Simulation summary

Task: estimate the DFT-LDA result for L12 PtNi$_{3}$.
Answer: cell volume (Z = 1) 45.21 Å³ and volume per atom 11.30 Å³

Q: What does r2SCAN meta-GGA give for Li5Cu7 (C2/m)?
A: The unit-cell volume (Z = 2) is 291.6 Å³.